TaBi₂ [Pnma, No. 62] by PET-OMat-S (machine-learned potential) -> unit cell volume 301.5 Å³, number of formula units Z 4
Ba₂TiSnO₆ [Fm3̄m, No. 225] by MACE-MPA-0 (machine-learned potential) -> unit cell volume (40 atoms) 550.7 Å³
YSc₂Pt₆Pd₃ [C2/m, No. 12] by HSEsol -> unit cell volume (24 atoms) 377.6 Å³
CdMgPt₂Al [I4̄m2, No. 119] by r²SCAN -> unit cell volume 180.4 Å³, number of atoms in the cell 10